DFT results

At the DFT (r2SCAN) level, PbCu2O2 (C2/c) shows a volume of the conventional unit cell of 302.2 Å³ and a number of formula units Z of 4. At the DFT (r2SCAN) level, Rh4ZnIn3 (P4/mmm) shows a cell volume of 125.1 Å³ and a number of formula units Z of 1.